[r2SCAN + spin-orbit coupling] hexagonal VS2 (space group No. 187): magnetic anisotropy constant = -0.38 MJ/m³, magnetic anisotropy energy = -0.13 meV per magnetic atom
[r2SCAN + spin-orbit coupling] rhombohedral Y2Ni15Ga2 (space group No. 166): magnetic anisotropy constant = 0.18 MJ/m³, magnetic anisotropy energy = 0.018 meV per magnetic atom, magnetic anisotropy field = 1.6 T, magnetic hardness parameter = 1.61, bound on the energy product = 18 kJ/m³, spin magnetisation = 0.30 T
[r2SCAN + spin-orbit coupling] orthorhombic KFeCl4 (space group No. 52): magnetic anisotropy constant = 0.035 MJ/m³, magnetic anisotropy energy = 0.037 meV per magnetic atom
[r2SCAN + spin-orbit coupling] FeRuRh6 (space group P4/mmm): magnetic anisotropy constant = 0.43 MJ/m³, magnetic anisotropy energy = 0.29 meV per magnetic atom
[r2SCAN + spin-orbit coupling] monoclinic Fe2Pd4Pt3 (space group No. 12): magnetic anisotropy constant = 0.64 MJ/m³, magnetic anisotropy energy = 0.26 meV per magnetic atom, magnetic anisotropy field = 2.0 T, magnetic hardness parameter = 1.13, bound on the energy product = 127 kJ/m³, spin magnetisation = 0.80 T
[r2SCAN + spin-orbit coupling] orthorhombic Fe6NiPt5 (space group No. 71): magnetic anisotropy constant = 8.70 MJ/m³, magnetic anisotropy energy = 1.3 meV per magnetic atom, magnetic anisotropy field = 14 T, magnetic hardness parameter = 2.14, bound on the energy product = 475 kJ/m³, spin magnetisation = 1.54 T
[r2SCAN + spin-orbit coupling] SrCr(PO4)2 (space group C2/m): magnetic anisotropy constant = 0.16 MJ/m³, magnetic anisotropy energy = 0.15 meV per magnetic atom, spin magnetisation = 0.16 T
[r2SCAN + spin-orbit coupling] monoclinic Mn(HSO4)2 (space group No. 14): magnetic anisotropy constant = 0.032 MJ/m³, magnetic anisotropy energy = 0.031 meV per magnetic atom
[r2SCAN + spin-orbit coupling] MoFe2ZnN (space group P4/mmm): magnetic anisotropy constant = 2.00 MJ/m³, magnetic anisotropy energy = 0.37 meV per magnetic atom
[r2SCAN + spin-orbit coupling] orthorhombic RbZrVF7 (space group No. 63): magnetic anisotropy constant = 0.019 MJ/m³
[r2SCAN + spin-orbit coupling] hexagonal TaCr2B6 (space group No. 191): magnetic anisotropy constant = 1.54 MJ/m³, magnetic anisotropy energy = 0.36 meV per magnetic atom
[r2SCAN + spin-orbit coupling] tetragonal Ta5Fe4Ru (space group No. 123): magnetic anisotropy constant = 2.41 MJ/m³, magnetic anisotropy energy = 0.55 meV per magnetic atom, magnetic anisotropy field = 16 T, magnetic hardness parameter = 4.74, bound on the energy product = 27 kJ/m³, spin magnetisation = 0.37 T
[r2SCAN + spin-orbit coupling] tetragonal CoPd6Ag (space group No. 123): magnetic anisotropy constant = 0.30 MJ/m³, magnetic anisotropy energy = 0.22 meV per magnetic atom
[r2SCAN + spin-orbit coupling] Mg3NbCo8 (space group P3m1): magnetic anisotropy constant = 0.68 MJ/m³, magnetic anisotropy energy = 0.083 meV per magnetic atom, magnetic anisotropy field = 1.9 T, magnetic hardness parameter = 1.02, bound on the energy product = 162 kJ/m³, spin magnetisation = 0.90 T
[r2SCAN + spin-orbit coupling] Cs3RbMn2Cl8 (space group P-3m1): magnetic anisotropy constant = -0.051 MJ/m³, magnetic anisotropy energy = -0.078 meV per magnetic atom
[r2SCAN + spin-orbit coupling] tetragonal Hf4CrZn3 (space group No. 123): magnetic anisotropy constant = -1.69 MJ/m³, magnetic anisotropy energy = -1.5 meV per magnetic atom, spin magnetisation = 0.11 T
[r2SCAN + spin-orbit coupling] triclinic RbKFeO3 (space group No. 2): magnetic anisotropy constant = 0.80 MJ/m³, magnetic anisotropy energy = 0.49 meV per magnetic atom
[r2SCAN + spin-orbit coupling] tetragonal MnCoSn4 (space group No. 87): magnetic anisotropy constant = -0.85 MJ/m³, magnetic anisotropy energy = -0.32 meV per magnetic atom, spin magnetisation = 0.10 T
[r2SCAN + spin-orbit coupling] cubic FeC4PH12Br4 (space group No. 216): magnetic anisotropy constant = -0.0057 MJ/m³, magnetic anisotropy energy = -0.012 meV per magnetic atom
[r2SCAN + spin-orbit coupling] tetragonal MgMn3C (space group No. 99): magnetic anisotropy constant = -1.18 MJ/m³, magnetic anisotropy energy = -0.16 meV per magnetic atom
[r2SCAN + spin-orbit coupling] trigonal Sr3Mn2NbO9 (space group No. 164): magnetic anisotropy constant = 0.88 MJ/m³, magnetic anisotropy energy = 0.49 meV per magnetic atom
[r2SCAN + spin-orbit coupling] tetragonal SrMnSb2 (space group No. 129): magnetic anisotropy constant = 0.48 MJ/m³, magnetic anisotropy energy = 0.33 meV per magnetic atom
[r2SCAN + spin-orbit coupling] tetragonal La2MnAgN (space group No. 123): magnetic anisotropy constant = -0.43 MJ/m³, magnetic anisotropy energy = -0.29 meV per magnetic atom
[r2SCAN + spin-orbit coupling] hexagonal Mn2Si (space group No. 194): magnetic anisotropy constant = 1.51 MJ/m³, magnetic anisotropy energy = 0.18 meV per magnetic atom, magnetic anisotropy field = 2.0 T, magnetic hardness parameter = 0.74, bound on the energy product = 682 kJ/m³, spin magnetisation = 1.85 T
[r2SCAN + spin-orbit coupling] trigonal Mn6C2N (space group No. 162): magnetic anisotropy constant = 0.92 MJ/m³, magnetic anisotropy energy = 0.088 meV per magnetic atom, magnetic anisotropy field = 1.2 T, magnetic hardness parameter = 0.55, bound on the energy product = 768 kJ/m³, spin magnetisation = 1.97 T
[r2SCAN + spin-orbit coupling] tetragonal Mn2HfS4 (space group No. 91): magnetic anisotropy constant = -0.019 MJ/m³, magnetic anisotropy energy = -0.0086 meV per magnetic atom
[r2SCAN + spin-orbit coupling] monoclinic Co8Rh2Pt (space group No. 12): magnetic anisotropy constant = 0.63 MJ/m³, magnetic anisotropy energy = 0.065 meV per magnetic atom, magnetic anisotropy field = 1.0 T, magnetic hardness parameter = 0.57, bound on the energy product = 485 kJ/m³, spin magnetisation = 1.56 T
[r2SCAN + spin-orbit coupling] orthorhombic V2Ir3Pt (space group No. 65): magnetic anisotropy constant = 2.09 MJ/m³, magnetic anisotropy energy = 0.55 meV per magnetic atom, magnetic anisotropy field = 25 T, magnetic hardness parameter = 7.86, spin magnetisation = 0.21 T
[r2SCAN + spin-orbit coupling] hexagonal TlVCl3 (space group No. 194): magnetic anisotropy constant = -0.083 MJ/m³, magnetic anisotropy energy = -0.063 meV per magnetic atom
[r2SCAN + spin-orbit coupling] cubic Mg6MnSe8 (space group No. 225): magnetic anisotropy constant = -0.078 MJ/m³, magnetic anisotropy energy = -0.16 meV per magnetic atom
[r2SCAN + spin-orbit coupling] Cs2MnCl5 (space group I4mm): magnetic anisotropy constant = 0.17 MJ/m³, magnetic anisotropy energy = 0.27 meV per magnetic atom, spin magnetisation = 0.18 T
[r2SCAN + spin-orbit coupling] hexagonal K6MnSe4 (space group No. 186): magnetic anisotropy constant = 0.015 MJ/m³, magnetic anisotropy energy = 0.033 meV per magnetic atom